[r²SCAN] monoclinic Ga3YGe (C2/m, monoclinic): total magnetic moment = 0.00 μB per formula unit
[r²SCAN] Hf2Ir (Fd-3m): total spin moment = 0.00 μB per formula unit
[r²SCAN] SrCaYRuO6 (P21): net moment per formula unit = 0.00 μB
[r2SCAN+rVV10] SrP3 (C2/m): total spin moment = 0.00 μB/formula unit
[HSE06] orthorhombic GaInAsP (I2_12_12_1, orthorhombic): magnetic moment per formula unit = 0.00 μB
[r2SCANh] alpha-nickel sulphide (remark: in its own antiferromagnetic order): total spin moment = 0.00 μB/formula unit
[r²SCAN] rhombohedral SnGaIr3S2 (R-3m, rhombohedral): net magnetic moment = 0.00 μB per formula unit
[r2SCAN+rVV10] tetragonal SnGa4Sb2Se (I-4, tetragonal): total magnetic moment per formula unit = 0.00 μB